Calculated properties

Within DFT (r2SCAN), rhombohedral CuNi<sub>2</sub>Ca (space group R3m) is found to have an energy above hull of 60 meV/atom, a cohesive energy of 3.88 eV/atom, a states at Fermi level of 0.51 per eV per atom, an unenhanced Sommerfeld coefficient of 4.80 mJ/(mol K²) and a density of 5.43 g/cm³.
orthorhombic Ag<sub>3</sub>CuLa<sub>2</sub> (space group Fmmm) was studied in DFT (r2SCAN), where its energy above hull equals 24 meV/atom, its cohesive energy equals 3.64 eV/atom, its states at Fermi level equals 0.66 per eV per atom, its unenhanced Sommerfeld coefficient equals 9.36 mJ/(mol K²) and its density equals 7.71 g/cm³.
orthorhombic MnCuK<sub>2</sub>Se<sub>4</sub> (space group Fddd) was studied in r2SCAN+rVV10, where its energy above hull equals 62 meV/atom, its cohesive energy equals 3.37 eV/atom, its states at Fermi level equals 0.06 per eV per atom, its unenhanced Sommerfeld coefficient equals 1.20 mJ/(mol K²) and its density equals 4.08 g/cm³.
Within DFT (r2SCAN), Sc2HfZr2 (space group Cmcm) is found to have an energy above hull of 93 meV/atom, a cohesive energy of 5.08 eV/atom, a states at Fermi level of 1.44 per eV per atom, an unenhanced Sommerfeld coefficient of 16.95 mJ/(mol K²), a density of 6.34 g/cm³ and a formation energy with spin-orbit coupling of 0.072 eV/atom.
VRh6Sn (space group P4/mmm) was studied in DFT (r2SCAN), where its energy above hull equals 0.0 meV/atom, its cohesive energy equals 5.44 eV/atom, its states at Fermi level equals 0.59 per eV per atom, its unenhanced Sommerfeld coefficient equals 11.04 mJ/(mol K²), its density equals 11.46 g/cm³ and its formation energy with spin-orbit coupling equals -0.367 eV/atom.
Within r2SCAN+rVV10, La5Zn2O2 (space group Ima2) is found to have an energy above hull of 74 meV/atom, a cohesive energy of 4.82 eV/atom, a states at Fermi level of 0.54 per eV per atom, an unenhanced Sommerfeld coefficient of 11.43 mJ/(mol K²) and a density of 6.09 g/cm³.
Within DFT (r2SCAN), tetragonal AgMg<sub>4</sub>Y<sub>3</sub> (space group P4/mmm) is found to have an energy above hull of 73 meV/atom, a cohesive energy of 2.86 eV/atom, a states at Fermi level of 0.70 per eV per atom, an unenhanced Sommerfeld coefficient of 13.28 mJ/(mol K²) and a density of 3.88 g/cm³.
tetragonal Au<sub>2</sub>AgMg (space group I4/mmm) was studied in DFT (r2SCAN), where its energy above hull equals 5 meV/atom, its cohesive energy equals 3.21 eV/atom, its states at Fermi level equals 0.26 per eV per atom, its unenhanced Sommerfeld coefficient equals 2.48 mJ/(mol K²), its density equals 12.61 g/cm³ and its formation energy with spin-orbit coupling equals -0.360 eV/atom.
Within r2SCAN+rVV10, cubic Sb<sub>5</sub>Se<sub>8</sub> (space group F-43m) is found to have an energy above hull of 93 meV/atom, a cohesive energy of 2.92 eV/atom, a states at Fermi level of 0.43 per eV per atom, an unenhanced Sommerfeld coefficient of 13.1 mJ/(mol K²), a density of 5.10 g/cm³ and a formation energy with spin-orbit coupling of -0.176 eV/atom.
cubic Cr<sub>4</sub>AuS<sub>8</sub> (space group F-43m) was studied in DFT (r2SCAN), where its energy above hull equals 90 meV/atom, its cohesive energy equals 3.90 eV/atom, its states at Fermi level equals 0.45 per eV per atom, its unenhanced Sommerfeld coefficient equals 13.7 mJ/(mol K²), its density equals 4.53 g/cm³ and its formation energy with spin-orbit coupling equals -0.747 eV/atom.
rhombohedral BiAg<sub>7</sub>Se<sub>6</sub> (space group R3) was studied in DFT (r2SCAN), where its energy above hull equals 88 meV/atom, its cohesive energy equals 2.77 eV/atom, its states at Fermi level equals 0.65 per eV per atom, its unenhanced Sommerfeld coefficient equals 21.6 mJ/(mol K²), its density equals 7.18 g/cm³ and its formation energy with spin-orbit coupling equals -0.074 eV/atom.
Within DFT (r2SCAN), ScCuAu4Al2 (space group R-3m) is found to have an energy above hull of 85 meV/atom, a cohesive energy of 4.06 eV/atom, a states at Fermi level of 0.37 per eV per atom, an unenhanced Sommerfeld coefficient of 6.96 mJ/(mol K²), a density of 11.82 g/cm³ and a formation energy with spin-orbit coupling of -0.477 eV/atom.
ZrCoPdAl (space group F-43m) was studied in DFT (r2SCAN), where its energy above hull equals 33 meV/atom, its cohesive energy equals 5.18 eV/atom, its states at Fermi level equals 0.35 per eV per atom, its unenhanced Sommerfeld coefficient equals 3.32 mJ/(mol K²) and its density equals 7.56 g/cm³.
Within DFT (r2SCAN), hexagonal V<sub>4</sub>GeC<sub>2</sub>As (space group P-6m2) is found to have an energy above hull of 22 meV/atom, a cohesive energy of 5.65 eV/atom, a states at Fermi level of 0.69 per eV per atom, an unenhanced Sommerfeld coefficient of 12.96 mJ/(mol K²) and a density of 6.62 g/cm³.
Within DFT (r2SCAN), hexagonal ZrScP (space group P-62m) is found to have an energy above hull of 18 meV/atom, a cohesive energy of 5.56 eV/atom, a states at Fermi level of 0.55 per eV per atom, an unenhanced Sommerfeld coefficient of 3.90 mJ/(mol K²) and a density of 5.08 g/cm³.
hexagonal Ag<sub>3</sub>Sc<sub>5</sub> (space group P6<sub>3</sub>/mcm) was studied in DFT (r2SCAN), where its energy above hull equals 70 meV/atom, its cohesive energy equals 3.74 eV/atom, its states at Fermi level equals 1.31 per eV per atom, its unenhanced Sommerfeld coefficient equals 24.72 mJ/(mol K²) and its density equals 5.33 g/cm³.